Computed values

- sulvanite-type Cu3VTe4 (P-43m), interstitial H, in the growth that favours it most: r2SCAN+rVV10 with HSE06 band edges E_f(q = +1, EF = E_VBM) 1.30 eV, E_f(q = 0, EF = E_VBM) 1.85 eV, E_f(q = -1, EF = E_VBM) 2.46 eV
- LaRu2Al2B (P4/mmm): DFT-r2SCAN dip position in the reflection spectrum 700 nm, reflectance at the dip minimum 41 %
- USr6O8 (Fm-3m): r2SCAN+U average Sr vibrational frequency ωav 139 cm⁻¹, average U vibrational frequency ωav 135 cm⁻¹, average O vibrational frequency ωav 315 cm⁻¹
- RuCo2Cr (P4/mmm): r2SCAN + spin-orbit coupling orbital contribution to the Cr magnetic moment with spins oriented along the c axis -0.008 μ_B, orbital contribution to the Co magnetic moment with spins oriented along the c axis 0.074 μ_B, Cr orbital magnetic moment (spin quantization axis along a) -0.003 μ_B, Co orbital magnetic moment (spin quantization axis along a) 0.076 μ_B
- P63mc CdS(10-10) on C2/m Zn2V2O7(111): r2SCAN+rVV10 with HSE06 band edges valence band offset (CdS relative to Zn2V2O7) 2.06 eV, conduction band offset (CdS relative to Zn2V2O7) 0.800 eV
- Rh3NiTi8 (P4/mmm): DFT-r2SCAN ε″ (interband, 0.5 eV) 57, ε″ (interband, 0.75 eV) 59, ε″ (interband, 1 eV) 42, ε″ (interband, 1.25 eV) 36, ε″ (interband, 1.5 eV) 31, ε″ (interband, 2 eV) 34
- Ga5MnZr (P4/mmm): DFT-r2SCAN ρλ along the worst axis 32.2 ×10⁻¹⁶ Ω m²
- NaIO3 (Pmn2_1): DFT-PBEsol threshold energy for strong absorption (10 per micrometer) 3.045 eV, spectral reflectance at 589 nm 16.55 %, real part of the complex refractive index at 589 nm 2.372, extinction coefficient κ (λ = 589 nm) 0.029, real part of the complex refractive index at 193 nm 1.576, extinction coefficient κ (λ = 193 nm) 1.039 [expt.: NaIO3 (orthorhombic, Pnma): refractive index 1.58 (at 589 nm, least principal value)]
- half-Heusler BiNiSc (F-43m), Bi vacancy (VBi): r2SCAN with HSE06 band edges transition level ε(0/-) measured from the VBM 0.10 eV, transition level ε(0/-) measured down from the CBM 0.16 eV
- In3NiPt2La3 (P-62m): DFT-PBEsol DOS within ~0.2 eV of EF 0.788 states/eV per atom, VRH shear modulus G 26.79 GPa, Hill Young's modulus EH 73.20 GPa, C11 124.6 GPa, C12 55.28 GPa, C13 90.67 GPa
- IrCaSi2 (Cmcm): DFT-r2SCAN elastic modulus c11 158 GPa, elastic modulus c12 83.9 GPa, elastic modulus c13 68.4 GPa, elastic modulus c22 222 GPa, elastic modulus c23 115 GPa, elastic modulus c33 159 GPa
- In3ZnAsSe4 (P1): r2SCAN+rVV10 closest Zn–As contact distance 2.45 angstrom, closest Zn–Se contact distance 2.46 angstrom, closest In–As contact distance 2.60 angstrom, closest In–Se contact distance 2.60 angstrom